DFT results

According to r2SCANh, diaoyudaoite (NaAl<sub>11</sub>O<sub>17</sub>) has an incompressibility of 170 GPa. Experiment gives NaAl11O17 (P63/mmc) a bulk modulus of 150 GPa (beta alumina, ceramic, nominal composition). According to PBEsol, monoclinic LaPd<sub>4</sub>Al<sub>3</sub> in C2/m (+2% biaxial (0001) strain at constant perpendicular cell length) (remark: doubtful: it relaxed to a cell whose proportions differ from the given one's by over 8%) has an electronic DOS in a window of about ±0.2 eV centered on the Fermi energy of 0.512 states/eV per atom, a strain energy of 12.17 meV atom⁻¹ and a mean in-plane normal stress in the tension-positive convention of 5.467 GPa. At the r2SCAN level, hexagonal InTa<sub>7</sub>O<sub>19</sub> in P-6c2 shows a number of 5s electrons per indium atom in filled states of 0.6, a mean energy of the filled indium 5s states measured from the valence band edge of -4.58 eV, a number of 5p electrons per indium atom in filled states of 0.6, a mean energy of the filled indium 5p states measured from the valence band edge of -3.18 eV, a number of 5d electrons per tantalum atom in filled states of 2.2 and a mean energy of the filled tantalum 5d states measured from the valence band edge of -3.84 eV. At the r2SCAN level, the (110) surface of NbW2B4 in Immm shows a surface energy of 2.3 J/m2. According to r2SCAN with HSE06 band edges, N on B's site in w-BN in P63mc (in the growth that favours it most) has a formation energy at the VBM for charge state +2 of 5.01 eV, a formation energy at the VBM for charge state +1 of 6.33 eV, a formation energy at the VBM for charge state 0 of 9.08 eV, a formation energy at the VBM for charge state -1 of 13.61 eV and a formation energy at the VBM for charge state -2 of 18.71 eV. According to r2SCAN, orthorhombic SrCu<sub>3</sub>Si in Imma has a Sr-site V<sub>zz</sub> of -2.06 ×10²¹ V/m², a η<sub>Q</sub>(Sr) of 0.84, an abs(C<sub>Q</sub>) for Sr of 15.2 MHz, a frequency of the uppermost Sr NQR line of 2.38 MHz, a Si-site V<sub>zz</sub> of 1.33 ×10²¹ V/m² and a η<sub>Q</sub>(Si) of 0.17. At the r2SCAN+rVV10 level, amorphous Si23As18Se41Te18 (remark: a learned potential made the glass; its conductivities tend to be high) shows a minimum thermal conductivity at 300 K (Cahill-Pohl model) of 0.26 W/m-K, a Cahill–Pohl κ<sub>min</sub> in the high-temperature limit of 0.26 W/m-K, a longitudinal wave velocity of 2.27 km s⁻¹ and a shear wave speed of 1.22 km s⁻¹. According to HSE06+SOC, electrons in the conduction band of perovskite LaWN<sub>3</sub> has a 900 K Seebeck coefficient when doped to 1e+18 carriers per cubic centimeter of -741 uV/K, a 900 K Seebeck coefficient when doped to 1e+19 carriers per cubic centimeter of -543 uV/K, a 900 K Seebeck coefficient when doped to 1e+20 carriers per cubic centimeter of -345 uV/K and a 900 K Seebeck coefficient when doped to 1e+21 carriers per cubic centimeter of -158 uV/K. According to r2SCAN, monoclinic GdY<sub>15</sub>O<sub>24</sub> in C2 has a B/G ratio of 2.26, a longitudinal sound velocity of 6.74 km s⁻¹, a transverse speed of sound of 3.55 km s⁻¹, a Debye sound velocity v<sub>D</sub> of 3.97 km s⁻¹, a Debye temperature T<sub>D</sub> of 480 K and a κ<sub>L</sub>,min of 1.3 W/m-K. According to r2SCAN, Y2AgAu3Zn4 in P-4m2 has a reflectivity for light of wavelength 450 nm of 48 %, a reflectivity for light of wavelength 550 nm of 69 %, a reflectivity for light of wavelength 633 nm of 76 % and a reflectivity for light of wavelength 650 nm of 78 %. At the r2SCAN level, rhombohedral CaBi<sub>2</sub>HfO<sub>6</sub> in R3 shows a single-crystal elastic constant C15 of -13.1 GPa. At the revPBE+D3 level, Laves phase CsBi<sub>2</sub> shows a heat of formation of -0.3 eV/atom. According to r2SCAN, CoPtCu in P4/nmm has a mean atomic volume of 13 Å³/atom. According to r2SCAN+rVV10, C5H13N3O4S in P-1 has an E<sub>hull</sub> of 96 meV atom⁻¹, a cohesive energy of 4.29 eV/atom and a volumetric mass density of 1.53 g/cm3. According to r2SCAN+rVV10, Ia-3 Sc<sub>2</sub>O<sub>3</sub>(100) on top of P4<sub>2</sub>/nmc ZrO<sub>2</sub>(001) has an ideal work of separation of 1.78 J/m2, a d<sub>min</sub> (film–substrate) of 2.11 angstrom and a potential step due to the interface dipole of -0.254 eV. According to r2SCAN, ZrMnPt2 in I-4m2 has a mean atomic volume of 16 Å³/atom. According to r2SCAN0, orthorhombic In<sub>3</sub>AlAs<sub>2</sub>Sb<sub>2</sub> in Pmm2 (+2% strain applied along the [010] axis) has a calculated minimum vertical band gap of 1.343 eV. At the PBEsol level, cubic Pt<sub>3</sub>Cd in Pm-3m (+1.6% (001) biaxial strain) shows an electronic DOS in a window of about ±0.2 eV centered on the Fermi energy of 0.906 states/eV per atom, an average band velocity magnitude at E<sub>F</sub> of 4.354 10⁵ m/s, a strain energy of 4.513 meV atom⁻¹ and a mean in-plane normal stress in the tension-positive convention of 2.690 GPa. According to r2SCAN, monoclinic BaAgAl in C2/m has a Ba-site V<sub>zz</sub> of 8.22 ×10²¹ V/m², a η<sub>Q</sub>(Ba) of 0.57, an abs(C<sub>Q</sub>) for Ba of 46.9 MHz, a frequency of the uppermost Ba NQR line of 24.7 MHz, an Ag-site V<sub>zz</sub> of 11.8 ×10²¹ V/m² and a η<sub>Q</sub>(Ag) of 0.61. According to r2SCAN with HSE06 band edges, an aluminum-for-silicon substitution in monoclinic Cu<sub>2</sub>CdSiSe<sub>3</sub>S in Cm has a transition level ε(0/-1) measured from the VBM of 0.08 eV and a transition level ε(0/-1) measured down from the CBM of 1.60 eV. At the r2SCAN+rVV10 level, zincblende HgSe in F-43m shows a percentage of solar radiation absorbed by an opaque slab of 69 %, a light transmittance τ<sub>v</sub> of a 10 nm layer of 44 % and a mean ε2 over 800–2500 nm (interband only, no Drude term) of 4.6. According to rev-vdW-DF2, Ti3TaSe8 in P-3m1 has a mean atomic volume of 22 Å³/atom. According to r2SCAN, Yb3Sn5 in Cmcm has a lightness (L*) of 84, a CIELAB a* of -1, a CIE 1976 b* coordinate of 3 and a CIELAB chroma C* of 3. At the r2SCAN+rVV10 level, rhombohedral SrSn<sub>4</sub>Se<sub>8</sub> in R-3m shows an average atomic basin volume of strontium from Bader analysis of 20.7 Å^3, an average atomic basin volume of tin from Bader analysis of 17.9 Å^3 and an average atomic basin volume of selenium from Bader analysis of 36.6 Å^3.